First-principles data

According to r2SCAN+rVV10, amorphous MgO/P2O5-doped SiO2 (15.1 mol% MgO and 8.1 mol% P2O5) (remark: a learned potential made the glass) has a ρ of 2.42 g/cm³.

According to r2SCAN+rVV10, AuRhS2 (space group R3m) has a mass density of 8.52 g/cm³, an energy relative to the most stable decomposition products of 190 meV/atom and an atomisation energy per atom of 4.24 eV/atom.

According to DFT-PBEsol, orthorhombic SrPdSb (strontium palladium antimonide) (space group Pnma) has a mass density of 7.29 g/cm³, an energy relative to the most stable decomposition products of -25 meV/atom and a DOS at the Fermi level of 0.54 per eV per atom.

According to DFT (r2SCAN), rhombohedral MgZr(SO4)3 (space group R3c) has a mass density of 2.70 g/cm³.

According to DFT (r2SCAN), monoclinic Ru2O3 (ruthenium(III) oxide) (space group C2/c) has a mass density of 7.99 g/cm³, an atomisation energy per atom of 5.17 eV/atom and a DOS at the Fermi level of 0.104 per eV per atom.

At the r2SCAN+rVV10 level, a-Se37Ge35As28 (remark: a learned potential made the glass) shows a ρ of 4.755 g/cm³, a Young's modulus of 29.198 GPa, an average CN of 2.997, an average nearest-neighbor bond length of 2.457 Å and an energy of formation of -0.054 eV/atom.

According to r2SCAN+rVV10, a-Se62Sb31Ge7 (remark: a learned potential made the glass) has a ρ of 5.05 g/cm³.

At the r2SCAN+rVV10 level, rhombohedral CoSb2Te5 (space group R-3m) shows a mass density of 6.92 g/cm³, an energy relative to the most stable decomposition products of 72 meV/atom, an atomisation energy per atom of 2.97 eV/atom and a DOS at the Fermi level of 0.20 per eV per atom.

According to hybrid DFT (HSE06), trigonal ordered Rb0.5K0.5ZnAs (space group P-3m1) has a mass density of 4.016 g/cm³, a ⟨dNN⟩ of 2.845 Å, a unit-cell parameter a of 4.251 Å, a c of 10.70 Å and an average distance from the As site to its 3 nearest neighbors of 2.455 Å.

At the DFT (r2SCAN) level, Sc2O3 (space group R-3c) shows a mass density of 3.887 g/cm³, a ⟨dNN⟩ of 2.072 Å, a unit-cell parameter a of 5.349 Å, a c of 14.27 Å and a mean bond length at the Sc site for 6-fold coordination of 2.136 Å. As measured, Sc2O3 (Ia-3) has a density of 3.88 g/cm³.

At the r2SCAN+U level, monoclinic LaMnHfO5 (lanthanum manganese hafnium oxide) (space group C2) shows a mass density of 7.62 g/cm³ and an energy relative to the most stable decomposition products of 143 meV/atom.

At the r2SCAN+rVV10 level, triclinic La2FeTe4 (lanthanum iron telluride) (space group P-1) shows a mass density of 6.62 g/cm³, an energy relative to the most stable decomposition products of 139 meV/atom, an atomisation energy per atom of 4.61 eV/atom and a DOS at the Fermi level of 0.03 per eV per atom.

According to r2SCAN+rVV10, rhombohedral MoAgAsS (space group R3m) has a mass density of 7.23 g/cm³ and an atomisation energy per atom of 4.20 eV/atom.

According to DFT (r2SCAN), orthorhombic PdIn3 intermetallic (space group Pnma) has a mass density of 8.67 g/cm³, an atomisation energy per atom of 3.16 eV/atom and a DOS at the Fermi level of 0.30 per eV per atom.

According to r2SCAN+rVV10, monoclinic ScIrSbTe5 (space group C2/m) has a mass density of 7.32 g/cm³, an energy relative to the most stable decomposition products of 68 meV/atom, an atomisation energy per atom of 3.96 eV/atom and a DOS at the Fermi level of 0.21 per eV per atom.

At the r2SCAN+rVV10 level, hexagonal LuY3Cu4Ge4 (lutetium yttrium copper germanide) (space group P6_3mc) shows a mass density of 7.42 g/cm³, an energy relative to the most stable decomposition products of 6 meV/atom, an atomisation energy per atom of 4.96 eV/atom and a DOS at the Fermi level of 0.15 per eV per atom.

According to r2SCAN+rVV10, amorphous Ge35Te44Se21 (remark: a learned potential made the glass) has a ρ of 5.07 g/cm³.

At the DFT (r2SCAN) level, monoclinic Ca2Ag2SiO5 (space group C2/m) shows a mass density of 4.52 g/cm³, an energy relative to the most stable decomposition products of 123 meV/atom and an atomisation energy per atom of 5.13 eV/atom.

According to DFT (r2SCAN), tetragonal Co2CuGe3 (cobalt copper germanide) (space group P4/mmm) has a mass density of 8.43 g/cm³, an energy relative to the most stable decomposition products of 286 meV/atom, an atomisation energy per atom of 3.95 eV/atom and a DOS at the Fermi level of 0.31 per eV per atom.

According to r2SCAN+rVV10, a-S30Se27Ga22Te21 (remark: a learned potential made the glass) has a ρ of 4.319 g/cm³, a Young's modulus of 22.933 GPa, an average CN of 2.673, an average nearest-neighbor bond length of 2.419 Å and an energy of formation of -0.307 eV/atom.

According to DFT (r2SCAN), Co7Al (space group Fm-3m) has a mass density of 8.21 g/cm³.

According to DFT (r2SCAN), tetragonal Sc3FePd2 intermetallic (space group P4/mmm) has a mass density of 6.44 g/cm³.

At the DFT (r2SCAN) level, orthorhombic SrZrSe3 (strontium zirconium selenide) (space group Pnma) shows a mass density of 5.13 g/cm³, an energy relative to the most stable decomposition products of 26 meV/atom and an atomisation energy per atom of 4.88 eV/atom.

At the DFT (r2SCAN) level, Sr2YCu2GaO7 (space group Ima2) shows a mass density of 5.67 g/cm³, an energy relative to the most stable decomposition products of -1 meV/atom and an atomisation energy per atom of 5.31 eV/atom. Experimentally, it has a density of 5.678 g/cm³ (single crystal, 153 K, X-ray density, single-crystal X-ray diffraction).